DFT results

Ba₃CaSn₂O₆ in P3̄m1, No. 164
functional: r2SCAN
bulk modulus of elasticity: 67 GPa

Zr₃SnO₄F₆ in Fm3̄m, No. 225
functional: r2SCAN
bulk modulus of elasticity: 174 GPa